Calculated properties

crystal & space group & functional & result \\
\hline
tetragonal BeCu₂Cl₄ & I4̄2m & r2SCAN meta-GGA & conventional cell volume 279.9 Å³; number of atoms in the cell 14 \\
cubic Mg₄Ni₄GeSb₃ & P4̄3m & r2SCAN+rVV10 & conventional cell volume (Z = 1) 211.0 Å³ \\
rhombohedral AlGa₃N₂As₂ & R3m & DFT (PBEsol) & conventional cell volume (hexagonal axes) 398.2 Å³; number of atoms in the cell 24 \\
Al2W3 & R-3m & PET-OMAD-S (machine-learned potential) & conventional cell volume (hexagonal axes) 227.8 Å³; number of atoms in the cell 15 \\
MgB4 & Pnma & r2SCAN meta-GGA & conventional cell volume (Z = 4) 177.2 Å³; volume per atom 8.860 Å³ \\
rhombohedral BaAl₂SnO₆ & R32 & DFT (PBE) & conventional cell volume (hexagonal axes, Z = 3) 344.5 Å³; volume per atom 11.48 Å³ \\
tetragonal CsRu₂P₂ & I4/mmm & DFT (PBEsol) & conventional cell volume (10 atoms) 220.9 Å³; volume per atom 22.09 Å³ \\
orthorhombic NdSmO₂Br₂ & Pmma & r2SCANh & conventional cell volume 262.4 Å³; number of atoms in the cell 12; volume per atom 21.87 Å³ \\